First-principles data

CrAl10 (space group Fd-3m) by r²SCAN + spin-orbit coupling → orbital moments (spins along a, Cr) -0.007 μB
Ta2Fe3Sn (space group P6_3/mmc, hexagonal) by r²SCAN + spin-orbit coupling → orbital moments (spins along c, Fe) 0.065 μB, orbital moments (spins along a, Fe) 0.082 μB
CrNbN (space group P4/nmm, tetragonal) by r²SCAN + spin-orbit coupling → orbital moments (spins along c, Nb) -0.007 μB, orbital moments (spins along a, Nb) -0.013 μB
CoPt5Zn4 (space group P4/mmm, tetragonal) by r²SCAN + spin-orbit coupling → orbital moments (spins along c, Co) 0.110 μB, orbital moments (spins along a, Co) 0.039 μB
CuWO4 (space group P-1, triclinic) by r²SCAN + spin-orbit coupling → orbital moments (spins along [−0.53 0.18 1], Cu) 0.029 μB, orbital moments (spins along [−0.82 1 −0.48], Cu) 0.033 μB
ScMo2Fe9 (space group R-3m, rhombohedral) by r²SCAN + spin-orbit coupling → orbital moments (spins along c, Sc) -0.003 μB, orbital moments (spins along a, Sc) -0.002 μB
CsTlMoCl6 (space group P312, trigonal) by r²SCAN + spin-orbit coupling → orbital moments (spins along c, Mo) -0.106 μB, orbital moments (spins along [1 −1 0], Mo) -0.111 μB
VCoNiAl (space group F-43m) by r²SCAN + spin-orbit coupling → orbital moments (spins along a, V) 0.002 μB, orbital moments (spins along a, Co) 0.031 μB, orbital moments (spins along a, Ni) 0.025 μB
Mg2Sc3VS8 (space group R-3m, rhombohedral) by r²SCAN + spin-orbit coupling → orbital moments (spins along [110], V) -0.033 μB
L12 CrPd3 (space group Pm-3m, cubic) by r²SCAN + spin-orbit coupling → orbital moments (spins along a, Cr) 0.021 μB
VMnNi6 (space group P4/mmm, tetragonal) by r²SCAN + spin-orbit coupling → orbital moments (spins along c, V) -0.003 μB, orbital moments (spins along a, V) -0.002 μB